Within DFT-r2SCAN, monoclinic Ga2Mn2Ge (C2/m) is found to have an atomic volume of 16 Å3/atom.

Within DFT-r2SCAN, cubic copper(I) chloride (CuCl) (Fm-3m) is found to have a Bader partial charge averaged over Cu sites of 0.68 e and a Bader partial charge averaged over Cl sites of -0.68 e.

orthorhombic Al2InCa6 (Immm) was studied in DFT-r2SCAN, where its avg. Bader vol. (Ca) equals 19.6 Å³, its avg. Bader vol. (In) equals 67.9 Å³ and its avg. Bader vol. (Al) equals 52.7 Å³.

Within DFT-r2SCAN, triclinic AgCa2BaF8 (P-1) is found to have a DOS effective mass m_d* of the conduction band of 13 m_e, a N_c at 300 K of 1.2e+21 cm⁻³, a CB1–CB2 separation within the CBM spin channel of 4.23 eV, an energy offset to the CBM of the other spin channel of 4.12 eV, a m_h of 16 m_e and a hole DOS effective mass of 7.1 m_e.

trigonal Zn2Ni2LaMg (P-3m1) was studied in SevenNet-0 (machine-learned potential) (remark: without LO-TO splitting), where its highest phonon wavenumber at q = 0 (without LO–TO splitting) equals 235 cm⁻¹.

Within DFT-PBEsol, tetragonal Tl2At3 (I41/amd) is found to have a formation energy of -0.5 eV/atom.

Within r²SCAN+rVV10 shifted to the HSE06 gap, C2H4N4 (Cc) is found to have a refractive index at 589 nm for light polarized at 49° to a of 1.46, a n (E ∥ b, λ = 589 nm) of 1.75 and a n(589 nm) at 28° from c of 1.77.

Within DFT-r2SCAN, cubic SrBa4Sb3O12 (Im-3m) is found to have a mean imaginary part of the interband dielectric function from 800 to 2500 nm of 0.06.

Within r²SCAN+U+rVV10, trigonal VSrCsBr6 (P312) is found to have a V atomic magnetic moment μ(V) of 1.86 μB.

Within r²SCAN+rVV10, Rb3PaSn2Te6 (C2/m) is found to have an avg. Bader vol. (Rb) of 30.3 Å³, an avg. Bader vol. (Pa) of 22.7 Å³, an avg. Bader vol. (Sn) of 26.3 Å³ and an avg. Bader vol. (Te) of 48.3 Å³.

orthorhombic Ag2CaSiSe4 (100) (I222) (film thickness 3.5 Å) was studied in rev-vdW-DF2, where its surface ionisation energy equals 5.9 eV.

Within DFT-r2SCAN, hexagonal Co6HfGe6 (P6/mmm) is found to have a formation energy of -0.2 eV/atom.

monoclinic Cd5OS4 (10-3) (P21) was studied in r²SCAN+rVV10, where its γ_surf equals 0.6 J/m².

orthorhombic HfMgN2 (Pnma) was studied in DFT-r2SCAN, where its rms vibrational amplitude of magnesium along a single axis at T = 0 K equals 0.049 Å, its rms vibrational amplitude of hafnium along a single axis at T = 0 K equals 0.027 Å and its rms vibrational amplitude of nitrogen along a single axis at T = 0 K equals 0.051 Å.

Within DFT-r2SCAN, orthorhombic Pr3Li4Ge4 (Immm) is found to have an ω_p of 2.7 eV, a root-mean-square Fermi velocity of 0.50 ×10⁶ m/s, a ħω_ln of 15 meV, an α²F(ω)/ω-weighted RMS phonon energy of 21 meV, a product λ⟨ω²⟩ of electron-phonon coupling strength and mean-square phonon energy of 120 meV² and a phonon energy at 50% of the integrated e-ph coupling strength λ of 15 meV.

Within r²SCAN+rVV10, monoclinic CeTlI4 (C2/m) is found to have a volume magnetization μ_0M of 0.043 T.